Formula	Functional	Remark	Result
AgGaTe2 (110) with a GaSb (110) overlayer	r2SCAN+rVV10	-	interface separation work (W_sep) 1.02 J m⁻²; minimum film–substrate interatomic distance 2.64 Å; interface dipole -0.09 eV
Cmcm BaZnOS(110) on P-4m2 CdZnTe2(100) [zincblende (110)]	r2SCAN+rVV10	-	interface separation energy 0.629 J m⁻²; shortest distance across the interface 1.94 Å; interface dipole -0.496 eV
P4/nmm ThOTe(001) on Fd-3m Ge(100), fit 4	r2SCAN+rVV10	-	interface separation energy 0.608 J m⁻²; shortest distance across the interface 2.72 Å; interface dipole 0.187 eV
TeO3 (12-32) with a NiSb2 (101) overlayer	r2SCAN+rVV10	this method failed a lab check: work of separation	interface separation energy 1.59 J m⁻²
hexagonal MoTe2 (0001) with a CsH (100) overlayer	r2SCAN+rVV10	-	interface separation energy 0.261 J m⁻²; shortest distance across the interface 3.92 Å; interface dipole -1.04 eV
Cmc21 Si2N2O(110) on Pnnm FeAs2(010)	r2SCAN+rVV10	-	interface separation energy 1.14 J m⁻²; shortest distance across the interface 1.88 Å; interface dipole 0.02 eV
Sb2Se3 (101) with a RuB2 (110) overlayer	r2SCAN+rVV10	this method failed a lab check: work of separation	interface separation energy 1.36 J m⁻²
Ni2Si (210)/Na (110) interface	r2SCAN+rVV10	-	work of interfacial separation per unit area 1.50 J m⁻²; work of adhesion (capped at twice the metal surface energy) 0.53 J m⁻²; Young's contact angle 0 degrees; interface distance d_int 2.15 Å
P21/c ZrO2(110) on P212121 BaSiO3(001)	r2SCAN+rVV10	-	interface separation energy 1.25 J m⁻²; shortest distance across the interface 2.20 Å; interface dipole 1.78 eV
Fm-3m RbF(100) on Fd-3m Ge(100)	r2SCAN+rVV10	-	interface separation energy 0.516 J m⁻²; shortest distance across the interface 2.38 Å; interface dipole -3.13 eV
P-3m1 Sb2Te(0001) on Fm-3m K2SiF6(111)	r2SCAN+rVV10	this method failed a lab check: work of separation	interface separation energy 0.18 J m⁻²
P4/mcc NbTe4(100) on C2/c Pd5B2(201)	r2SCAN+rVV10	-	interface separation energy 1.57 J m⁻²; shortest distance across the interface 2.57 Å; Φ(NbTe4) − Φ(Pd5B2) 0.188 eV
Ta2C (01−12)/Y (0001) interface	r2SCAN+rVV10	-	work of interfacial separation per unit area 3.25 J m⁻²; work of adhesion (capped at twice the metal surface energy) 2.42 J m⁻²; Young's contact angle 0 degrees; interface distance d_int 2.00 Å
Cmcm Fe3Al2Si4(001) on R-3m Tl2O(0001)	r2SCAN+rVV10	this method failed a lab check: work of separation	interface separation energy 1.30 J m⁻²
Sr4As2O (001) with a BaNiO3 (11-20) overlayer	r2SCAN+rVV10	-	interface separation energy 1.31 J m⁻²; shortest distance across the interface 1.89 Å; interface dipole 0.920 eV
Fd-3m LaRu2(111) on P4/mmm NbIr(110)	r2SCAN+rVV10	-	interface separation energy 3.49 J m⁻²; shortest distance across the interface 2.45 Å; Φ(LaRu2) − Φ(NbIr) -1.70 eV